Computed values

We ran DFT (r2SCAN) on a dilute Al solute in TiSb2 (I4/mcm) (remark: it replaces Sb) and found that its E_sol at the solubility limit is 1.04 eV and its solute misfit volume is -4.8 Å³ per solute atom.